First-principles data

La₅ScIn₂N₂ in I4/mmm, #139 / WC / cell volume per atom: 24.9 Å3/atom
CdSn₃O₄ in I4mm, #107, pressurized to 6 GPa / rVV10 / cell volume per atom: 15.9 Å3/atom
Y3Ga4Ge2 in P-62m / r²SCAN / cell volume per atom: 20.3 Å3/atom
SrAg2Se2 in P-3m1 / HSE06 / cell volume per atom: 25.0 Å3/atom